{"compound": "YMg2Pd", "space_group": "Cmcm", "method": "r2SCAN", "energy above the hull (EAH) [meV/atom]": 0.0, "atomisation energy per atom [eV/atom]": 3.44, "DOS at E_F [per eV per atom]": 0.53, "unenhanced Sommerfeld coefficient γ [mJ/(mol K²)]": 5.00, "theoretical density [g/cc]": 4.61}
{"compound": "RhCo3C", "space_group": "Pm-3m", "method": "PBEsol+DMFT", "Sommerfeld parameter γ [mJ/(mol K²)]": 31.335}